Calculated properties

According to r²SCAN, AuTaN₂ (P1̄, #2) has a conventional cell volume of 159.6 Å³ and a number of atoms in the cell of 12.
At the LDA level, MoPt₃Al₂ (P4/mmm, #123) shows a conventional cell volume of 85.34 Å³ and a number of atoms in the cell of 6.
At the PET-OMAD-S (machine-learned potential) level, Sc3RhPd2Ga3 (P-62m) shows a conventional cell volume (9 atoms) of 148.9 Å³.
At the LDA level, beta′-NbRu shows a conventional cell volume of 30.21 Å³, a number of atoms in the cell of 2 and a volume per atom of 15.11 Å³.
According to r2SCAN+U, Ac₄Al₃VO₁₂ (Im3̄m, #229) has a conventional cell volume (Z = 2) of 471.6 Å³.
According to GGA-PBEsol, barium trisulfide (Aea2, #41) has a conventional cell volume of 432.7 Å³ and a number of atoms in the cell of 16.
At the PBE+D3(BJ) level, SbBiSe2Te (R3m) shows a conventional cell volume (hexagonal axes) of 432.8 Å³ and a number of atoms in the cell of 15.
At the r²SCAN level, VCr₂Fe₆ (Immm, #71) (remark: doubtful) shows a conventional cell volume of 217.4 Å³, a number of atoms in the cell of 18 and a volume per atom of 12.08 Å³.
At the r²SCAN level, Cu₂GaO₄ (R3̄m, #166) shows a conventional cell volume (hexagonal axes, Z = 3) of 216.7 Å³ and a volume per atom of 10.32 Å³.
At the LDA level, ZrMoS4 (P-6m2) shows a conventional cell volume of 112.3 Å³ and a number of atoms in the cell of 6.
At the GGA-PBEsol level, WC₂ (P6₂22, #180) shows a conventional cell volume of 78.59 Å³, a number of atoms in the cell of 9 and a volume per atom of 8.732 Å³.
At the r²SCAN level, calcite-type GaBO3 (R-3c) shows a conventional cell volume (hexagonal axes, 30 atoms) of 257.0 Å³.
According to r2SCAN+rVV10, rhombohedral antimony triiodide (R3̄, #148) has a conventional cell volume (hexagonal axes) of 988.1 Å³ and a number of formula units Z of 6.
According to PET-OMat-S (machine-learned potential), GeSi3O8 (C2/m) has a conventional cell volume (24 atoms) of 202.8 Å³ and a volume per atom of 8.449 Å³.
According to GGA-PBEsol, Li₂CdSiSe₄ (I4̄2m, #121) has a conventional cell volume of 374.2 Å³, a number of atoms in the cell of 16 and a volume per atom of 23.39 Å³.
According to GGA-PBEsol, Ir₄ZnGa₃ (P4/mmm, #123) has a conventional cell volume (8 atoms) of 109.0 Å³.
According to HSE03, Sc3Li4 (I4/mmm) has a conventional cell volume of 300.4 Å³ and a number of atoms in the cell of 14.
According to optB86b-vdW, BiClF₂ (R3m, #160) has a conventional cell volume (hexagonal axes) of 220.9 Å³ and a number of atoms in the cell of 12.
At the HSE12s level, V3Ag (Cmmm) (remark: doubtful: it relaxed to a cell whose proportions differ from the given one's by over 8%) shows a conventional cell volume (8 atoms) of 112.7 Å³.
According to r²SCAN, Mn2FeC (P21/c) has a conventional cell volume of 165.0 Å³, a number of atoms in the cell of 16 and a volume per atom of 10.31 Å³.
According to GGA-PBEsol, TaMnIrNi (Pmmm, #47) has a conventional cell volume of 52.72 Å³, a number of atoms in the cell of 4 and a volume per atom of 13.18 Å³.
At the r2SCANh level, ordered ZnTe₀.₇₅S₀.₂₅ (Pmc2₁, #26) shows a conventional cell volume of 417.0 Å³ and a number of atoms in the cell of 16.
According to PET-OMat-S+D3(BJ) (machine-learned potential), Sn2Cd2ZnTe5 (R3m) has a conventional cell volume (hexagonal axes) of 1101 Å³ and a number of atoms in the cell of 30.
At the r²SCAN level, ZnPb₄Se₂Te₃ (I4̄m2, #119) shows a conventional cell volume (Z = 2) of 802.9 Å³.